Simulation summary

Formula, Symmetry, System, Functional, "Relative contribution of four-phonon processes to the scattering of heat-carrying modes at room temperature, from the HSE06 Boltzmann transport equation with the atomic mass of one element modified [%]", "Phonon mean free path at 50% cumulative lattice thermal conductivity at room temperature (BTE, HSE06, one element's mass changed) [nm]", "a-axis lattice thermal conductivity at room temperature (BTE, HSE06, atomic mass of one element modified) [W/m-K]", Lattice thermal conductivity along the b axis at room temperature from the Boltzmann transport equation in HSE06 with the atomic mass of one element changed [W/m-K], "κ_ph parallel to c at room temperature from the Peierls–Boltzmann equation at the HSE06 level, with one element assigned a different mass [W/m-K]"
Mg6Te5Se, C2/m, "temperature: 300, mass of: Te, mass: 32.1", "Boltzmann equation in the hybrid HSE06, with Te's mass set to 32.1", 17.4, 17.1, 2.19, 2.10, 2.21